Simulation summary

r2SCAN gives LaCa₂SiN (space group P4/mmm) a colour parameter L* of 66, a colour parameter a* of 0.00, a b* (CIELAB color) of -3 and a CIELAB chroma C* of 3.